{"compound": "AgCuCdSnS4", "space_group": "I-4, no. 82", "method": "PET-MAD-S 1.6+D3(BJ) (machine-learned potential)", "remark": "without LO-TO splitting", "highest optical phonon frequency at Γ [cm-1]": 326}
{"compound": "Cs6OTe2", "space_group": "P-3m1, no. 164", "method": "DFT-HSE06", "calculated smallest direct gap [eV]": 2.644}
{"compound": "ScGdO3", "space_group": "Ia-3, no. 206", "system": "randomly mixed alloy", "method": "DFT-r2SCAN", "formation energy per atom [eV/atom]": -3.75}
{"compound": "Sc4ZrFe5", "space_group": "P4/mmm, no. 123", "system": "at 6 GPa", "method": "DFT-PBEsol", "remark": "doubtful", "DOS spin polarization near EF [%]": -54.78}
{"compound": "BaPb2O2Te", "space_group": "P21/m, no. 11", "method": "r2SCAN+rVV10", "mean atomic volume [Å^3/atom]": 26.2}
{"compound": "BeCd4Se3Te2", "space_group": "Imm2, no. 44", "method": "DD-RSH-CAM", "calculated band-gap energy [eV]": 1.70}
{"compound": "La3Si2O8Cl", "space_group": "C2/c, no. 15", "method": "DFT-r2SCAN", "dNN(Si–O) [Å]": 1.62, "dNN(La–O) [Å]": 2.47, "dNN(La–Cl) [Å]": 2.92}
{"compound": "Rh2Sn", "space_group": "Pnma", "system": "(100) surface, ending in Rh over Rh and Sn", "method": "DFT-r2SCAN", "azimuthally averaged tensile surface stress [N/m]": 0.9}
{"compound": "amorphous In2O3", "system": "Mn on In's site, mean over sites", "method": "DFT-HSE06", "remark": "this method missed its lab check; a learned potential made the glass; only 2 of 6 sites gave a value", "vertical trap level above the valence band edge for q = +1 → +2 [eV]": -0.38, "unrelaxed charge transition level, energy below E_CBM, +1 → +2 in the +1 geometry [eV]": 2.43}
{"compound": "AgAu4Sn", "space_group": "F-43m, no. 216", "method": "PET-OMat-S (machine-learned potential)", "highest Gamma-point phonon wavenumber of the calculated cell [cm-1]": 203.4}
{"compound": "CuSeS", "space_group": "Pmn21, no. 31", "method": "DFT-r2SCAN", "reflectance (λ = 450 nm) [%]": 30, "reflectance (λ = 550 nm) [%]": 20, "reflectance (λ = 633 nm) [%]": 21, "reflectance (λ = 650 nm) [%]": 24}
{"compound": "Hf4AuC2As", "space_group": "P-6m2, no. 187", "method": "DFT-r2SCAN", "average Hf Bader charge [e]": 1.83, "average Au Bader charge [e]": -1.45, "average C Bader charge [e]": -2.23, "average As Bader charge [e]": -1.43}
{"compound": "La2TcPt3Si4", "space_group": "P-4m2, no. 115", "method": "DFT-r2SCAN", "principal EFG component Vzz at the La site [×10²¹ V/m²]": 1.99, "magnitude of the La quadrupole coupling constant [MHz]": 9.89, "maximum lanthanum nuclear quadrupole resonance (NQR) frequency [MHz]": 2.11, "EFG asymmetry parameter η at the Tc site": 0.00}
{"compound": "CaPdIO6", "space_group": "P-31c, no. 163", "method": "DFT-r2SCAN", "formation energy per atom [eV/atom]": -1.10}
{"compound": "Sr2Sc2(B2O5)(BO3)2", "space_group": "P-1, no. 2", "system": "lithium-for-strontium substitution", "method": "DFT-HSE06", "remark": "further charges may be stable", "(0/-1) CTL above the VBM [eV]": 0.87, "(0/-1) CTL below the CBM [eV]": 5.59}
{"compound": "Mg2Ni3As", "space_group": "P63/mmc, no. 194", "method": "DFT-r2SCAN", "magnetic moment [μ_B/atom]": 0.00}
{"compound": "BaMg4In2", "space_group": "P42/mnm", "method": "DFT-r2SCAN", "average Ba Bader charge [e]": 1.16, "average Mg Bader charge [e]": 1.04, "average In Bader charge [e]": -2.67}
{"compound": "Sc2Pd8Si", "space_group": "Immm, no. 71", "method": "DFT-r2SCAN", "principal EFG component Vzz at the Sc site [×10²¹ V/m²]": -0.69, "EFG asymmetry parameter η at the Sc site": 0.12, "magnitude of the Sc quadrupole coupling constant [MHz]": 3.68, "maximum scandium nuclear quadrupole resonance (NQR) frequency [MHz]": 0.786, "principal EFG component Vzz at the Si site [×10²¹ V/m²]": 3.78, "EFG asymmetry parameter η at the Si site": 0.57}
{"compound": "Ba4La2RuSbO12", "space_group": "C2/m, no. 12", "method": "DFT-r2SCAN", "dNN(Ru–O) [Å]": 1.96, "dNN(Sb–O) [Å]": 1.99, "dNN(La–O) [Å]": 2.35, "dNN(Ba–O) [Å]": 2.74}
{"compound": "hexagonal Mn5Si3", "space_group": "P63/mcm", "system": "j: 0.5, double counting: fixed, bands: r2scan, kelvin: 600", "method": "r2SCAN+DMFT at 600 K with J = 0.5 eV and a fixed double counting, paramagnetic", "DMFT-calculated electronic gap of the paramagnet [eV]": 0.0, "m*/m_band (DMFT)": 1.50, "Sommerfeld parameter γ per f.u. in dynamical mean-field theory (DMFT) [mJ/(mol K²)]": 31.1, "largest long-lived local moment along one axis in paramagnetic DMFT [μ_B]": 0.48, "largest equal-time local moment ⟨m_z²⟩^(1/2) from dynamical mean-field theory (DMFT) [μ_B]": 1.88, "lab value": "Mn5Si3 (P63/mcm): band gap = 0 eV (metallic, no gap)"}
{"compound": "ordered InSe2.5S0.5", "space_group": "P1, no. 1", "method": "TASK", "calculated smallest direct gap [eV]": 1.489}
{"compound": "MgSnO3", "space_group": "I4/mcm", "method": "r2SCAN shifted to the HSE06 gap", "long-wavelength refractive index": 1.88, "optical dielectric constant": 3.54, "RI at 589 nm": 1.92, "Δn(λ → ∞)": 0.005, "birefringence at 589 nm": 0.016, "Abbe number Vd": 29}
{"compound": "BaSn2GeBr8", "space_group": "P2/m, no. 10", "method": "r2SCAN+rVV10 shifted to the HSE06 gap", "calculated energy difference ΔE (absorption onset minus band gap) [eV]": 0.47, "photon energy at which the direct absorption coefficient reaches 10 μm⁻¹ [eV]": 2.98, "589 nm absorption coefficient due to k-conserving transitions [per μm]": 0.00, "ideal solar cell efficiency η (thickness L = 0.5 μm, direct absorption) [%]": 5.3}
{"compound": "KRuInH6", "space_group": "P312", "method": "DFT-r2SCAN", "energy separation between the two highest valence bands [eV]": 0.12}
{"compound": "Pt2CuZn6", "space_group": "C2/m, no. 12", "method": "DFT-r2SCAN", "imaginary part of the interband dielectric function at 3 eV": 11, "imaginary part of the interband dielectric function at 5 eV": 7.6}
{"compound": "NaLi3SiO4", "space_group": "I41/a, no. 88", "system": "hydrogen interstitial, in the growth that favours it most", "method": "r2SCAN with HSE06 band edges", "ΔHf (EF = E_VBM + Eg/2) [eV]": 1.55}
{"compound": "YPt2Ge2", "space_group": "P4/nmm", "system": "at 3 GPa", "method": "DFT-PBEsol", "calculated band-gap energy [eV]": 0.00}
{"compound": "Fe3Co4Ir", "space_group": "P4/mmm, no. 123", "method": "DFT-r2SCAN", "dNN(Fe–Co) [Å]": 2.45, "dNN(Co–Ir) [Å]": 2.53}
{"compound": "Zr3Co", "space_group": "Cmcm", "system": "+2.25% shear strain between [010] and [001]", "method": "DFT-r2SCAN", "electronic density of states near the Fermi level (within about 0.2 eV) [states/eV per atom]": 1.168, "total energy per atom referenced to zero strain [meV atom⁻¹]": 1.276, "shear stress [GPa]": 0.931}
{"compound": "infinite-layer SrCuO2", "space_group": "P4/mmm", "system": "Mo substituting for Sr, 1 in 8", "method": "DFT-PBEsol", "electronic density of states near the Fermi level (within about 0.4 eV) [states/eV per atom]": 0.202, "DOS spin polarization near EF [%]": 19.41}
{"compound": "Mg2Ti2Ir2InAl", "space_group": "P-4m2, no. 115", "system": "+1% biaxial strain in the (001) plane", "method": "DFT-r2SCAN", "strong-absorption onset (α = 10 μm⁻¹) [eV]": 1.508, "optical reflectivity at a wavelength of 589 nm [%]": 58.67, "RI at 589 nm": 5.495, "extinction coefficient at 589 nm": 3.317, "RI at 193 nm": 1.602, "extinction coefficient at 193 nm": 2.125}
{"compound": "manganese(II) tetraborate", "space_group": "Cmcm, no. 63", "method": "r2SCAN+U", "Curie-Weiss temperature θCW [K]": -20}